[DFT (r2SCAN)] Ca(HF2)2 (space group Fddd): CV at 50 K = 23.1 J/(mol K), CV at 100 K = 60.2 J/(mol K), CV at 200 K = 94.5 J/(mol K), CV at 298 K = 111.3 J/(mol K), CV at 600 K = 143.5 J/(mol K), CV at 1000 K = 160.3 J/(mol K)
[r2SCAN+U] NbNiO6Pt (space group P42nm): energy above the hull (EAH) = 61 meV atom⁻¹, density of states at the Fermi level = 0.30 per eV per atom, unenhanced Sommerfeld coefficient γ = 6.48 mJ/(mol K²), density = 7.40 g/cm^3, spin-orbit-corrected formation energy per atom = -1.660 eV per atom
[DFT (r2SCAN)] Ag3In4La2Zn (space group P-4m2): energy above the hull (EAH) = 25 meV atom⁻¹, cohesive energy of the solid = 3.17 eV per atom, density of states at the Fermi level = 0.50 per eV per atom, unenhanced Sommerfeld coefficient γ = 11.8 mJ/(mol K²), density = 7.74 g/cm^3
[PBEsol+DMFT] Mg2Co3In (space group Cmmm): electronic specific heat coefficient = 23.802 mJ/(mol K²)